compound  symmetry  system  functional  result
LaPSe  #62  -  GGA-PBE  computed band gap 0.00 eV
LiLaSn2  Cmcm  no spin  r²SCAN  energy of formation -0.71 eV per atom
PbSeO3 (001) surface  #11  film 19.2 angstroms in thickness  DFT-LDA  surface ionization energy 6.07 eV
Ta4FeP  #124  -  GGA-PBEsol  energy of formation -0.47 eV per atom